First-principles data

| compound | space group | theory | remark | result |
|---|---|---|---|---|
| In2AlAsSb2 | I-4m2 | r²SCAN | - | unit cell volume (12 atoms) 371.7 Å³ |
| C5H8N4OS | P21/c | r2SCAN+rVV10 | - | volume of the conventional unit cell 732.6 Å³; number of formula units Z 4 |
| Mn2Co2PdNi3 | Pmm2 | PET-OMat-S (machine-learned potential) | - | unit-cell volume (Z = 1) 95.26 Å³ |
| InGaAlP3 | P3m1 | r²SCAN | - | cell volume V (Z = 1) 132.7 Å³ |
| Ga5AlP6 | P1 | PET-OMAD-S (machine-learned potential) | - | unit-cell volume (12 atoms) 242.0 Å³; volume per atom 20.17 Å³ |
| CO2 | C2221 | GGA-PBEsol | - | volume of the conventional unit cell 188.8 Å³; number of formula units Z 8 |
| Co4Al3Ge | P4/mmm | HSE06 | doubtful | unit-cell volume 92.17 Å³; number of formula units Z 1 |
| K2PBr5 | I4mm | GGA-PBEsol | - | conventional cell volume (Z = 2) 521.3 Å³ |